Ta2Ni3Ir3 (space group Pmmm) was studied in DFT (r2SCAN), where its reflectivity at 450 nm equals 61 %, its reflectivity at 550 nm equals 60 %, its reflectivity at 633 nm equals 61 % and its reflectivity at 650 nm equals 61 %.
CdBeSe2 (space group I-42d) was studied in DFT (r2SCAN), where its powder SHG coefficient equals 13.0 pm/V, its maximum second-order NLO coefficient d for co-polarized fundamental and SH waves equals 17.7 pm/V and its Miller's rule coefficient Δ equals 0.095 pm/V.
Within DFT (r2SCAN), the (010) facet of tungstia (space group Pbcm, No. 57) (top layer O, then W) is found to have a direction-averaged surface stress (tensile positive) of 3.6 N/m.
Within DFT (r2SCAN), CdPH (space group Ama2) is found to have an electron effective mass along the a axis of 0.18 m0, an electron effective mass m<sub>e</sub>* along the b direction of 0.21 m0 and a m<sub>e</sub>* along c of 0.21 m0.
Pm-3m NiAl(110) on a Pnma GeS(100) substrate was studied in r2SCAN+rVV10 (remark: this method failed a lab check: work of separation), where its work of separation per unit area equals 0.71 J m-2.
Within DFT (r2SCAN), HfPdPtCu (space group I-4m2, No. 119) is found to have an unscreened plasma frequency of 4.80 eV, a root-mean-square Fermi velocity of 6.25 ×10⁵ m/s, a λ × ρ<sub>0</sub> of 14.1 ×10⁻¹⁶ Ω m², an ω<sub>p</sub>,min of 4.18 eV, a Drude plasma energy (maximum over directions) of 5.86 eV and a resistivity–mean free path product along the best axis of 9.28 ×10⁻¹⁶ Ω m².
Mg<sub>9</sub>InSn<sub>2</sub> (space group P4/mmm, No. 123) was studied in DFT (r2SCAN), where its worst-axis resistivity scaling figure of merit ρ<sub>0</sub> × λ equals 14.1 ×10⁻¹⁶ Ω m².
Within r2SCAN shifted to the HSE06 gap, Cs<sub>3</sub>NaAg<sub>2</sub>F<sub>9</sub> (space group P-3m1, No. 164) is found to have a theoretical absorption edge offset above E<sub>g</sub> of 0.06 eV, an E<sub>onset</sub> (direct absorption, α = 10/μm) of 1.22 eV, a direct contribution to the absorption coefficient at 589 nm of 43 per μm and an ideal solar conversion efficiency of a 0.5 micron thick PV cell without phonon-assisted absorption of 29.7 %.
Within DD-RSH-CAM with spin-orbit coupling, KLaSi(CN<sub>2</sub>)<sub>4</sub> (space group P2<sub>1</sub>2<sub>1</sub>2, No. 18) is found to have a theoretical band gap of 7.01 eV.
K<sub>2</sub>Mn<sub>3</sub>Cl<sub>8</sub> (space group R-3m, No. 166) was studied in r2SCAN+U+rVV10, where its theoretical direct gap E<sub>g</sub>^dir equals 4.14 eV.
Within r2SCAN with HSE06 band edges, Ti5Sn3 on c-BN(001) (remark: this method failed its lab check) is found to have a Schottky barrier Φ<sub>n</sub> of 2.75 eV and a Schottky barrier Φ<sub>p</sub> of 3.03 eV.
Ba<sub>5</sub>(BO<sub>3</sub>)<sub>3</sub>Br (space group C222<sub>1</sub>, No. 20) was studied in r2SCAN+rVV10, where its E<sub>f</sub> equals -3.05 eV per atom.
Ba<sub>6</sub>La<sub>2</sub>Ga<sub>4</sub>O<sub>15</sub> (space group Cc, No. 9) was studied in hybrid DFT (HSE06), where its theoretical direct gap E<sub>g</sub>^dir equals 5.20 eV.
Sc<sub>4</sub>SiC<sub>2</sub>Bi (space group P-6m2, No. 187) was studied in DFT (r2SCAN), where its mean energy of the filled bismuth 6s states measured from the Fermi level equals -11.38 eV, its number of 6p electrons per bismuth atom in filled states equals 3.6 and its mean energy of the filled bismuth 6p states measured from the Fermi level equals -3.19 eV.
NiGa on β-Ga2O3(001) was studied in r2SCAN with HSE06 band edges (remark: this method failed its lab check), where its Schottky barrier Φ<sub>n</sub> equals 1.06 eV and its Schottky barrier Φ<sub>p</sub> equals 3.13 eV.
MnFeCoNiB<sub>4</sub> (space group Pm, No. 6) was studied in DFT (r2SCAN), where its volumetric mass density equals 7.04 g cm⁻³, its atomisation energy per atom equals 5.53 eV per atom and its D(E<sub>F</sub>) equals 0.338 per eV per atom.